First-principles data

ZnGe(SO4)3 in R3c | r2SCAN (remark: signs depend on the cell's orientation) | piezoelectric stress coefficient (e15) -0.14 C/m² | piezoelectric stress coefficient (e22) 0.14 C/m² | piezoelectric stress coefficient (e31) 0.01 C/m² | piezoelectric stress coefficient (e33) 0.06 C/m²
Ga2MoO6 in P42/mnm | r²SCAN with spin–orbit coupling (remark: The undoped crystal's own electrons and holes change the coefficient by 10 μV/K or more up to 10¹⁸ per cm³ at 900 K, and the second set's often at heavier doping and lower temperature too. Those values hang on the gap, and on giving electrons and holes the same relaxation time. r2SCAN usually makes a gap too narrow. HSE06 gives these bands a gap of 2.00 eV) | undoped conductivity over relaxation time (600 K) 0.00030 ×10¹⁸ per Ω m s | undoped conductivity over relaxation time (900 K) 0.014 ×10¹⁸ per Ω m s
orthorhombic Pt2ZnAl3 in Pmc2_1 | r2SCAN (remark: metallic, and in good metals electrons carry most of the heat) | bulk over shear modulus 2.31 | longitudinal sound speed 4.74 km/s | transverse sound speed 2.48 km/s | mean sound speed 2.78 km/s | Debye temperature 336 K | minimum lattice thermal conductivity 0.89 W/(m K)
YNiGe3 in I4mm | r2SCAN | electrons per atom (filled shells, Y 4d) 2.1 | band centre from the Fermi level (filled shells, Y 4d) -3.53 eV | electrons per atom (filled shells, Ni 3d) 8.9 | band centre from the Fermi level (filled shells, Ni 3d) -2.85 eV | electrons per atom (filled shells, Ge 4s) 1.4 | band centre from the Fermi level (filled shells, Ge 4s) -8.99 eV
orthorhombic NbWIr2 in Pmmm | r2SCAN | interband ε2 (3 eV) 24 | interband ε2 (5 eV) 15
monoclinic Ag2CdSiTeSe3 in Cm | r²SCANh (remark: without LO-TO splitting) | highest zone-center phonon frequency 409 cm⁻¹
monoclinic Ag2Al2TeSe3 in C2, Si(Al) | r²SCAN+rVV10 with HSE06 band edges (remark: further charges may be stable) | transition level above valence band (+1/-1) 1.84 eV | transition level below conduction band (+1/-1) 0.35 eV
(100)-oriented tetragonal Ti4Mo surface in I4/m, slab thickness = 10.7 Å | r²SCAN+D3(BJ)-ATM | work function 3.8 eV
potassium dawsonite (KAl(CO3)(OH)2) | r2SCAN | elastic constant (C44) 21.6 GPa | elastic constant (C55) 3.4 GPa | elastic constant (C66) 4.9 GPa
4H-SnS2, H(i) | r²SCAN+rVV10 with HSE06 band edges (remark: further charges may be stable) | unpaired electrons (charge +1) 0.00 | unpaired electrons (charge 0) 1
tetragonal La5Sn2As in I4/mcm | r2SCAN | log moment slope with log volume 3.23 | hydrostatic bulk modulus 42.5 GPa
monoclinic Mg2TeO5 in C2/c, at 600 kelvin | r2SCAN | cubic forces at classical thermal displacements percent of harmonic 19 | four phonon percent of heat carrying phonons scattering 10 | tunnelling percent of conductivity 15
hexagonal K5LiAs2 in P6_3/mmc | r²SCAN+rVV10 | volume 34 Å³ per atom
AuSbTe in C2/c, electrons | HSE06 with spin–orbit coupling | Seebeck coefficient at 900 K (doping 1e+18 per cm³) -87 μV/K | Seebeck coefficient at 900 K (doping 1e+19 per cm³) -150 μV/K | Seebeck coefficient at 900 K (doping 1e+20 per cm³) -229 μV/K | Seebeck coefficient at 900 K (doping 1e+21 per cm³) -86 μV/K
tetragonal CaCo2SiGe in I4mm | PBEsol | bulk modulus 116 GPa
triclinic V4OF11 in P1 | r²SCAN+U and HSE06 | static dielectric constant 7
orthorhombic In3AlF6 in Immm | r²SCAN shifted to the HSE06 gap | refractive index at 589 nm (along a) 2.08 | refractive index at 589 nm (along b) 1.93 | refractive index at 589 nm (along c) 2.02
(0001)-oriented hexagonal HfZrZn6 surface in P-6m2, terminated by HfZn3 over ZrZn3 and, on the other side, terminated by ZrZn3 over HfZn3 | r2SCAN | mean surface energy 1.56 J/m² | mean tensile surface stress averaged over directions 1.4 N/m
monoclinic Ag2Ga2Te3Se in C2, at 300 kelvin | r²SCAN+rVV10 | frequency below which heat is carried in 100 nm grains (50%) 37 cm-1 | frequency below which heat is carried in 100 nm grains (90%) 87 cm-1
(010)-oriented monoclinic IrSiSe surface in P2_1/c, terminated by Si over Se | r2SCAN | outer atoms move out from slab middle (Si) -0.05 Å
Sc4RhZn in F-43m | r2SCAN | states at the Fermi level per eV per atom of its element (Sc 3d) 1.07 | states at the Fermi level per eV per atom of its element (Rh 4d) 0.20 | states at the Fermi level per eV per atom of its element (Zn 3d) 0.017
tetragonal Mg3Zn2 in P4_2/mnm | r2SCAN | unscreened plasma energy of free electrons 5.88 eV | lowest plasmon 11.73 eV | plasmonic quality −ε1/ε2 at 633 nm 1.4 | sunlight absorbed by an opaque piece 17 % | daylight through a 10 nm film 16 % | width of hyperbolic range 0.00 eV
amorphous Si-H-N (36 at.% H and 21 at.% N, balance Si, 2.066 g/cm3) | r²SCAN+rVV10 (remark: a learned potential made the glass) | Cahill-Pohl minimum thermal conductivity at 300 K 1.2 W/(m K) | Cahill-Pohl minimum thermal conductivity at high temperature 1.5 W/(m K) | longitudinal speed of sound 6.78 km/s | transverse speed of sound 3.91 km/s
Ba3CaFe2O9 in P63/mmc | r²SCAN+U | rms displacement along one axis at 0 K (Ba) 0.038 Å | rms displacement along one axis at 0 K (Ca) 0.042 Å | rms displacement along one axis at 0 K (Fe) 0.035 Å | rms displacement along one axis at 0 K (O) 0.060 Å
La2OSe2 in P21/c | r2SCAN | rms displacement along one axis at 0 K (La) 0.035 Å | rms displacement along one axis at 0 K (O) 0.061 Å | rms displacement along one axis at 0 K (Se) 0.044 Å
tetragonal RaLa2Fe2O7 in I4/mmm | HSE06 | calculated band gap 3.7 eV
Ba2BiSbO6 in R-3, Sn on Bi's site | HSE06 | transition level above valence band (+1/-1) 2.14 eV | transition level below conduction band (+1/-1) 0.73 eV
hexagonal YAuO2 in P6_3/mmc | r2SCAN | energy above hull 59 meV/atom | cohesive energy 5.75 eV/atom | density 8.00 g/cm³ | formation energy with spin-orbit coupling -2.436 eV/atom
La5YO9 in P3m1 | HSE06+BSE | refractive index at 589 nm with excitons 2.166
trigonal Ga2Al2As3Sb in P3m1 | AM05 | formation energy -0.3 eV per atom
trirutile Al2TeO6, F(i) | r²SCAN, against HSE06's band edges | defect's donor level, below the conduction-band bottom 2.09 eV | defect's deepest level, from the nearer band edge 2.09 eV
rhombohedral HgZn3SeTe3 in R3m, 1 GPa | PBEsol (remark: without LO-TO splitting) | highest zone-center phonon frequency 221 cm⁻¹